At the PET-OMat-S (machine-learned potential) level, Mg5Ru4In (P4/mmm) shows a unit cell volume of 168.7 Å³, a number of formula units Z of 1 and a volume per atom of 16.87 Å³. At the HSE03 level, Ti2MoWGe4Si4 (C222) shows a unit cell volume of 347.9 Å³ and a number of formula units Z of 2. At the r²SCAN+rVV10 level, Ni2CuAl3 (P3m1) shows a unit cell volume of 76.06 Å³ and a number of atoms in the cell of 6. According to r²SCAN, Cr3Rh4Ge (I4/mmm) has a unit cell volume of 218.2 Å³, a number of formula units Z of 2 and a volume per atom of 13.64 Å³. At the r²SCAN+rVV10 level, Au2Cd3 (P-3m1) shows a unit cell volume (5 atoms) of 104.1 Å³ and a volume per atom of 20.82 Å³. According to LDA, CaSnCl6 (R-3) has a unit cell volume (hexagonal axes, 24 atoms) of 575.9 Å³. At the SevenNet-0 (machine-learned potential) level, ilmenite CdTiO3 (R-3) shows a unit cell volume (hexagonal axes) of 368.5 Å³ and a number of formula units Z of 6. According to PET-OMat-S (machine-learned potential), Mg3Cd2Be3S8 (Cmm2) has a unit cell volume (32 atoms) of 645.5 Å³. At the GGA-PBE level, Pb5S4Te (R-3m) shows a unit cell volume (hexagonal axes) of 856.5 Å³, a number of formula units Z of 3 and a volume per atom of 28.55 Å³. According to PET-OMAD-S (machine-learned potential), BaCu2GeS4 (I222) has a unit cell volume (Z = 2) of 351.0 Å³ and a volume per atom of 21.94 Å³. At the HISS level, Ti3Sn (Cmcm) shows a unit cell volume (16 atoms) of 278.7 Å³. According to PET-OMat-S (machine-learned potential), ScAuGe (P4222) has a unit cell volume (12 atoms) of 263.4 Å³ and a volume per atom of 21.95 Å³. At the AM05 level, BaAl2ZrO6 (P4/mmm) shows a unit cell volume (Z = 1) of 105.2 Å³. According to r²SCAN+U, NaFe3V3O12 (P1) has a unit cell volume of 486.4 Å³ and a number of atoms in the cell of 38. At the PET-MAD-S 1.6 (machine-learned potential) level, CaMg2SeS2 (Immm) shows a unit cell volume of 246.9 Å³, a number of formula units Z of 2 and a volume per atom of 20.57 Å³. At the rVV10 level, Ba2YInSe5 (Cmc21) shows a unit cell volume (36 atoms) of 1106 Å³. At the r²SCAN level, GaScAl2O6 (P21/c) shows a unit cell volume of 195.9 Å³ and a number of atoms in the cell of 20. At the rVV10 level, RhC4N2H4Br2 (Cmmm) shows a unit cell volume of 332.5 Å³ and a number of formula units Z of 2. According to PBE0, Ca3SnF2 (Cmcm) has a unit cell volume of 553.4 Å³, a number of atoms in the cell of 24 and a volume per atom of 23.06 Å³. At the HSE level, LuCu4Rh3(SO4)8 (C2/m) shows a unit cell volume of 1332 Å³ and a number of atoms in the cell of 96. According to r²SCAN, Na2LaInTe4 (P2/m) has a unit cell volume of 262.8 Å³ and a number of formula units Z of 1. At the rigid-ion Morse (force field) level, wurtzite magnesium oxide shows a unit cell volume of 48.24 Å³ and a number of atoms in the cell of 4. According to SevenNet-0 (machine-learned potential), NiO (P42/mmc) has a unit cell volume of 46.50 Å³ and a number of formula units Z of 2. At the vdW-DF-C09 level, TiV2Cu (F-43m) shows a unit cell volume of 212.1 Å³ and a number of atoms in the cell of 16.